First-principles data

## Y-Ti-Pt compound YTiPt$_{6}$ (space group No. 123)
HSE06 results
unit cell volume: 127.6 Å³
number of formula units Z: 1

## MgCr2O4 (space group Fd-3m)
r2SCAN results
cell volume V: 578.5 Å³
number of atoms in the cell: 56

## rhodium nickel silicide RhNiSi$_{4}$ (space group No. 166)
PBEsol results
cell volume (hexagonal axes, 18 atoms): 251.1 Å³
volume per atom: 13.95 Å³

## O$_{4}$SiSn (space group No. 65)
SevenNet-l3i5 (machine-learned potential) results
cell volume V: 121.8 Å³
number of formula units Z: 2

## LaLuSSe (space group No. 8)
PET-MAD-S 1.6 (machine-learned potential) results
conventional cell volume: 191.3 Å³
number of formula units Z: 2

## rubidium vanadium selenide Rb$_{2}$VSe$_{5}$ (space group No. 5)
r2SCAN+rVV10 results
unit cell volume (Z = 2): 513.4 Å³

## ordered PbSe$_{0.5}$Te$_{0.5}$ (space group No. 166)
PET-OMAD-S (machine-learned potential) results
unit-cell volume (hexagonal axes): 370.3 Å³
number of atoms in the cell: 12

## cadmium cobalt oxide CdCo$_{3}$O$_{4}$ (space group No. 6)
MACE-MPA-0 (machine-learned potential) results
remark: not the ground state
unit cell volume: 106.4 Å³
number of formula units Z: 1
volume per atom: 13.30 Å³

## copper vanadium fluoride CuVF$_{8}$ (space group No. 2)
r2SCAN+U results
unit cell volume: 130.3 Å³
number of formula units Z: 1
volume per atom: 13.03 Å³

## barium aluminum selenide BaAl$_{4}$Se$_{7}$ (space group No. 7)
LDA results
cell volume (24 atoms): 597.8 Å³

## AsHRb$_{2}$Zn (space group No. 11)
r2SCAN results
volume of the unit cell: 285.5 Å³
number of formula units Z: 2

## scandium gallium oxide ScGaO$_{3}$ (space group No. 148)
LDA results
volume of the unit cell (hexagonal axes, 30 atoms): 308.6 Å³

## lanthanum indium germanide LaInGe$_{2}$ (space group No. 105)
r2SCAN results
conventional cell volume: 195.8 Å³
number of atoms in the cell: 8

## Ba$_{3}$F$_{5}$MnSb (space group No. 129)
r2SCAN+U results
cell volume V (20 atoms): 439.2 Å³
volume per atom: 21.96 Å³

## Ga$_{6}$N$_{5}$P (space group No. 8)
PBEsol results
volume of the unit cell (24 atoms): 302.5 Å³

## scandium gallium germanide ScGaGe (space group No. 63)
PET-OMat-S (machine-learned potential) results
volume of the unit cell (Z = 4): 223.1 Å³

## ytterbium indium carbide Yb$_{3}$InC (space group No. 221)
SevenNet-0 (machine-learned potential) results
unit cell volume: 129.9 Å³
number of formula units Z: 1

## Ti-Pt-Al compound Ti$_{2}$PtAl (space group No. 156)
EAM (force field) results
remark: doubtful: it relaxed to a cell whose proportions differ from the given one's by over 8%
unit cell volume (Z = 1): 66.48 Å³

## La-Rh compound La$_{7}$Rh$_{5}$ (space group No. 8)
r2SCAN results
conventional cell volume (Z = 2): 661.4 Å³
volume per atom: 27.56 Å³

## iron rhenium fluoride FeReF$_{6}$ (space group No. 12)
r2SCAN+U results
cell volume V (Z = 2): 229.1 Å³

## proustite (silver thioarsenite)
PBEsol results
unit-cell volume (hexagonal axes): 859.2 Å³
number of atoms in the cell: 42

## shandite-type Ni$_{3}$S$_{2}$Sn$_{2}$ (space group No. 166)
PET-OMat-S (machine-learned potential) results
cell volume V (hexagonal axes): 349.5 Å³
number of formula units Z: 3

## alpha-MnS (space group Fm-3m)
r2SCAN+rVV10 results
remark: not the ground state
unit-cell volume (Z = 4): 140.5 Å³
volume per atom: 17.56 Å³

## Nb-Cd compound NbCd$_{3}$ (space group No. 221)
HSE06 results
unit cell volume (4 atoms): 78.30 Å³
volume per atom: 19.57 Å³